compound  symmetry  functional  E_inv (HSE06, negative for inverted bands) [eV]  SOC-included electronic gap at the HSE06 level [eV]  topological energy gap from the HSE06 hybrid functional [eV]
ruthenium ditelluride  Pa-3  HSE06 with spin-orbit coupling  0.96  0.70  0.00